First-principles data

At the r²SCAN+rVV10 level, SrBiNbO5 (Pnma) shows a magnetic moment per atom of 0.00 μB/atom.